DFT results

crystal; symmetry; method; result; expt.
V10Si6C; No. 162; r²SCAN; "magnetisation 0.037 T; spin polarisation at Fermi level 12 %"; -
Bi2NiMnO6; No. 15; r2SCAN+U; magnetisation 0.50 T; Bi2NiMnO6 (monoclinic double perovskite, C2): saturation moment per atom = 0.41 μB (ceramic, 5 K, magnetic hysteresis loop)
La3Co7Pd2; R-3m; r²SCAN; "magnetisation 0.11 T; spin polarisation at Fermi level -25 %"; -
Li2CeLuF8; No. 82; r2SCAN+U; magnetisation 0.078 T; -
RbMg(SO4)2; No. 147; r²SCAN; "magnetisation 0.065 T; spin polarisation at Fermi level -100 %"; -
MnCoPtGa; No. 216; r²SCAN; "magnetisation 1.11 T; spin polarisation at Fermi level 45 %"; -
Tl2CdMoF6; No. 225; r2SCAN+U; "magnetisation 0.21 T; spin polarisation at Fermi level -7 %"; -
Sc4ZrCo5; P4/mmm; r²SCAN; "magnetisation 0.13 T; spin polarisation at Fermi level 31 %"; -